Simulation summary

rutile-type ZrO2 [P42/mnm, No. 136]
functional: PET-OMat-S+D3(BJ) (machine-learned potential)
volume of the unit cell (Z = 2): 77.34 Å³

pyrite-type NiS2
functional: HSE06 hybrid DFT
unit cell volume (Z = 4): 189.5 Å³

CoAl2 [Fm-3m]
functional: r2SCAN meta-GGA
unit-cell volume: 176.9 Å³
number of formula units Z: 4
volume per atom: 14.74 Å³

ThAu2Bi [Fm-3m, No. 225]
functional: GGA-PBE
volume of the unit cell: 394.1 Å³
number of formula units Z: 4

Bi2Sn3P6 [R3m, No. 160]
functional: r2SCAN meta-GGA
volume of the conventional unit cell (hexagonal axes): 746.6 Å³
number of atoms in the cell: 33

Mg4NbO5 [I4/m, No. 87]
functional: SG4
volume of the unit cell: 195.6 Å³
number of atoms in the cell: 20

Sr3Fe2O7 [I4/mmm, No. 139]
functional: r2SCAN+U
unit cell volume: 298.6 Å³
number of atoms in the cell: 24

AgAlS2 [P3m1, No. 156]
functional: HSE06 hybrid DFT
conventional cell volume: 73.55 Å³
number of atoms in the cell: 4

HfO2 [Pmn21, No. 31]
functional: r2SCAN meta-GGA
unit cell volume: 65.97 Å³
number of formula units Z: 2

MgIn2 [Cmmm, No. 65]
functional: GGA-PBEsol
conventional cell volume: 143.6 Å³
number of atoms in the cell: 6

Ag2WS4 [I-42m, No. 121]
functional: rVV10
volume of the unit cell: 345.7 Å³
number of formula units Z: 2

h-GaTe
functional: DFT-LDA
cell volume V (8 atoms): 230.3 Å³
volume per atom: 28.79 Å³

RbTa8C4Se8 [P-3m1, No. 164]
functional: r2SCAN meta-GGA
volume of the conventional unit cell: 451.7 Å³
number of atoms in the cell: 21

stannite Ag2CoSnS4
functional: SevenNet-l3i5 (machine-learned potential)
volume of the conventional unit cell: 367.8 Å³
number of formula units Z: 2

KZnSnTe3 [P21/m]
functional: r2SCAN+rVV10
unit cell volume (Z = 2): 401.8 Å³

NbVTi4Si2C8 [Pm, No. 6]
functional: PET-OMat-S (machine-learned potential)
unit cell volume: 198.9 Å³
number of formula units Z: 1

HfNbCSe [P-6m2, No. 187]
functional: PET-OMAD-S (machine-learned potential)
volume of the unit cell: 118.7 Å³
number of atoms in the cell: 8

Ru2Pt3 [I4/mmm]
functional: r2SCAN meta-GGA
volume of the conventional unit cell: 145.6 Å³
number of atoms in the cell: 10

HfSTe [R-3m, No. 166]
functional: rVV10
cell volume (hexagonal axes): 489.9 Å³
number of formula units Z: 6

C8H21NO4Te [P-1, No. 2]
functional: rVV10
unit cell volume: 603.4 Å³
number of atoms in the cell: 70

Cs4HgP2 [R-3m, No. 166]
functional: r2SCAN meta-GGA
cell volume (hexagonal axes): 952.8 Å³
number of atoms in the cell: 21

Al2O3 [Cmc21, No. 36]
functional: r2SCAN meta-GGA
cell volume V: 359.6 Å³
number of formula units Z: 8

SeO2 [P42/mbc]
functional: HSEsol
unit cell volume: 346.1 Å³
number of formula units Z: 8

ZnTaWN3 [P63mc, No. 186]
functional: r2SCAN+rVV10
unit-cell volume (Z = 2): 121.8 Å³